Calculated properties

- tysonite LaF3 [P-3c1]: r2SCAN net moment per formula unit 0.00 μB
- orthorhombic Pd2Se3 [Pbcn]: r2SCAN+rVV10 net magnetic moment 0.00 μB per formula unit
- CaGeO3 [R-3]: HSE06 total magnetization per formula unit 0.00 μB
- cubic Mg4Pd3Sb4 [P-43m]: r2SCAN total spin moment 0.00 μB/formula unit
- cubic Fe3GaC [Pm-3m]: LDA (remark: other calculations of this phase find no net moment) total spin moment 2.90 μB/formula unit
- tetragonal Be2GeS4 [I-42m]: r2SCAN total spin moment 0.00 μB/formula unit
- EuMn4Al8 [I4/mmm]: r2SCAN (remark: the magnetic order is undecided) magnetic moment 4.61 μB/formula unit
- orthorhombic RbVNiO6 [Imma]: HSEsol (remark: another spin order may be lower) M_tot 2.00 μB per formula unit